Simulation summary

- V9Mo2 [C2/m]: PBEsol N(E) within ~0.4 eV of EF 1.322 states/eV per atom, modulus of rigidity (Hill average) 49.19 GPa, Hill Young's modulus EH 136.9 GPa, VRH Poisson's ratio 0.392
- Pt7Ge3Si [P-6m2]: r2SCAN N(E) within ~0.4 eV of EF 0.331 states/eV per atom